DFT results

r²SCAN+rVV10 run on CsAlTe2 (space group I-4m2) finished: magnetic moment = 0.00 μB per formula unit
r²SCANh run on lanthanum rhodium oxide (space group Pnma) finished: net magnetic moment = 0.00 μB/formula unit
HSE12 run on NiGaSn2O6 (space group R3) (remark: another spin order may be lower) finished: net magnetic moment = 1.69 μB/formula unit
r²SCAN run on WSI (space group F-43m) finished: magnetic moment = 0.00 μB per formula unit
r²SCAN run on SrCoNiP2 (space group I-4m2) finished: M_tot = 0.00 μB per formula unit
DFT-LDA run on Al5Pt4Mn (space group P4/mmm) (remark: another spin order may be lower) finished: magnetic moment per formula unit = 1.82 μB
rSCAN run on LiFeF4 (space group Cmmm) finished: net moment = 0.00 μB/formula unit
r²SCANh run on SnTe8Se7O32 (space group P1) finished: total magnetic moment = 0.00 μB/formula unit
GGA-PBEsol run on Rh3PtPbSb3 (space group P3m1) finished: magnetic moment = 0.00 μB per formula unit
r²SCAN run on Ti2TaSi2 (space group P4/mbm) finished: magnetic moment = 0.00 μB/formula unit
r²SCAN run on La2MgSnO6 (space group P21/c) finished: magnetic moment = 0.00 μB per formula unit
mBEEF run on Fe2Co3Ga (space group P-3m1) finished: net moment = 10.00 μB/formula unit